Computed values

With r²SCAN+SOC, we obtain for mobile electrons in cubic HfOS (hafnium oxysulfide) (space group P213) a Seebeck coefficient S at T = 600 K and doping concentration 1e+18 cm⁻³ of -717 μV/K, a Seebeck coefficient S at T = 600 K and doping concentration 1e+19 cm⁻³ of -519 μV/K, a Seebeck coefficient S at T = 600 K and doping concentration 1e+20 cm⁻³ of -323 μV/K and a Seebeck coefficient S at T = 600 K and doping concentration 1e+21 cm⁻³ of -143 μV/K. With r2SCAN, we obtain for monoclinic Mg2Ti3O8 (space group C2/m) a constant-volume specific heat capacity at 298 K of 0.747 J/g·K. Calculations on tetragonal ThAu2Al2 (space group P4/nmm) with r2SCAN yield a resistivity ρ at 300 K of 19.0 μΩ cm. Calculations on triclinic Cr2Ti3V(PO4)6 (space group P1) with r²SCAN+U yield a VB1–VB2 splitting in the spin channel of the VBM of 0.87 eV and an energy offset to the valence-band maximum of the other spin channel of 0.11 eV.